Computed values

Formula, Space group, System, Method, Mean lateral strain ε_lat [%]
tetragonal Au2SnSb, No. 123, under uniaxial strain of +0.8% in the [110] direction, r²SCAN, -0.151